Calculated properties

| Compound | Space group | Theory | Remark | Result |
|---|---|---|---|---|
| hexagonal Ho<sub>3</sub>Hg | P6<sub>3</sub>/mmc | r²SCAN | - | conventional cell volume 215.1 Å³; number of atoms in the cell 8; volume per atom 26.89 Å³ |
| tetragonal BaRu<sub>2</sub>P<sub>2</sub> | I4/mmm | r²SCAN | - | conventional cell volume (Z = 2) 199.3 Å³; volume per atom 19.93 Å³ |
| orthorhombic Sr<sub>2</sub>ZrTiO<sub>6</sub> | Amm2 | rigid-ion Morse (force field) | doubtful | conventional cell volume 266.3 Å³; number of formula units Z 2 |
| rhombohedral CsLiS | R-3m | vdW-DF | - | conventional cell volume (hexagonal axes) 587.2 Å³; number of atoms in the cell 18 |
| monoclinic Ca<sub>2</sub>Cu<sub>7</sub>Al<sub>3</sub> | P2/m | r²SCAN | - | conventional cell volume (Z = 1) 188.5 Å³ |
| CuMg2V2O8 | P21/c | r2SCAN+U | - | conventional cell volume (26 atoms) 287.8 Å³ |
| orthorhombic NiCu<sub>3</sub>O<sub>6</sub> | Cmmm | GGA-PBEsol | doubtful | conventional cell volume (Z = 2) 194.4 Å³ |
| Ca4Ni4Pb | C2/m | HISS | - | conventional cell volume (18 atoms) 392.0 Å³ |
| Zn2SnSiP4 | I-4 | r2SCAN+D3(BJ) | - | conventional cell volume 326.2 Å³; number of formula units Z 2 |
| tetragonal Ba<sub>4</sub>CaTe<sub>5</sub> | I4/mmm | PET-OMat-S (machine-learned potential) | - | conventional cell volume 849.1 Å³; number of formula units Z 2 |
| orthorhombic As<sub>2</sub>O<sub>3</sub> | Fdd2 | r2SCAN+rVV10 | - | conventional cell volume 702.8 Å³; number of atoms in the cell 40; volume per atom 17.57 Å³ |
| Ru3BiSb5 | P21 | r2SCAN+rVV10 | - | conventional cell volume 390.1 Å³; number of atoms in the cell 18 |
| orthorhombic BiMnAlO<sub>5</sub> | Pbam | r2SCAN+U | - | conventional cell volume 355.8 Å³; number of atoms in the cell 32 |
| Hf3ZrV2N6 | P-6m2 | MS-PBEl | - | conventional cell volume (12 atoms) 128.1 Å³; volume per atom 10.68 Å³ |
| trigonal GaAl<sub>3</sub>As<sub>3</sub>Sb | P3m1 | MACE-MPA-0 (machine-learned potential) | - | conventional cell volume 199.6 Å³; number of formula units Z 1; volume per atom 24.95 Å³ |
| trigonal CoNiSbI | P3m1 | rev-vdW-DF2 | - | conventional cell volume 89.73 Å³; number of formula units Z 1; volume per atom 22.43 Å³ |